hybrid DFT (HSE06) run on monoclinic B₅CoNdO₁₀ (space group P2₁/c) (remark: 4f moments left out) finished: highest Co on-site moment magnitude within atom-centered spheres = 2.64 μ_B
hybrid DFT (HSE06) run on monoclinic Cl₄CoCsNa (space group P2₁/m) finished: highest Co on-site moment magnitude within atom-centered spheres = 2.58 μ_B
hybrid DFT (HSE06) run on monoclinic CuNa₄O₆Po (space group C2/c) finished: highest Cu on-site moment magnitude within atom-centered spheres = 0.72 μ_B
hybrid DFT (HSE06) run on monoclinic AsF₈Rb₂ (space group C2/m) finished: highest F on-site moment magnitude within atom-centered spheres = 0.48 μ_B
hybrid DFT (HSE06) run on hexagonal Ce₄OS₆ (space group P6₃mc) finished: highest Ce on-site moment magnitude within atom-centered spheres = 0.81 μ_B, highest S on-site moment magnitude within atom-centered spheres = 0.15 μ_B
hybrid DFT (HSE06) run on MgMn3F8 (space group Pm-3m) finished: highest Mn on-site moment magnitude within atom-centered spheres = 4.40 μ_B
hybrid DFT (HSE06) run on cubic F₆K₂Mn finished: highest Mn on-site moment magnitude within atom-centered spheres = 2.53 μ_B
hybrid DFT (HSE06) run on tetragonal CaO₆TaW (space group P4₂nm) finished: highest W on-site moment magnitude within atom-centered spheres = 0.42 μ_B
hybrid DFT (HSE06) run on tetragonal AgF₆FeNa (space group P4₂nm) finished: highest Fe on-site moment magnitude within atom-centered spheres = 4.07 μ_B, highest Ag on-site moment magnitude within atom-centered spheres = 0.63 μ_B
hybrid DFT (HSE06) run on Mg2FeO2(BO3) (space group Pbam) finished: highest Fe on-site moment magnitude within atom-centered spheres = 4.02 μ_B, highest O on-site moment magnitude within atom-centered spheres = 0.25 μ_B
hybrid DFT (HSE06) run on monoclinic Br₆CaTiTl (space group C2/c) finished: highest Ti on-site moment magnitude within atom-centered spheres = 0.87 μ_B
hybrid DFT (HSE06) run on rhombohedral S₇SeTa₃W (space group R3m) finished: highest Ta on-site moment magnitude within atom-centered spheres = 0.36 μ_B
hybrid DFT (HSE06) run on tetragonal Ba₃O₅V (space group I4/mcm) finished: highest V on-site moment magnitude within atom-centered spheres = 0.72 μ_B
hybrid DFT (HSE06) run on trigonal AgF₆NiSc (space group P-31c) finished: highest Ni on-site moment magnitude within atom-centered spheres = 1.76 μ_B
hybrid DFT (HSE06) run on melilite-type MnO₇Si₂Sr₂ finished: highest Mn on-site moment magnitude within atom-centered spheres = 4.07 μ_B
hybrid DFT (HSE06) run on monoclinic BiMnO₄ (space group P2/c) finished: highest Mn on-site moment magnitude within atom-centered spheres = 2.62 μ_B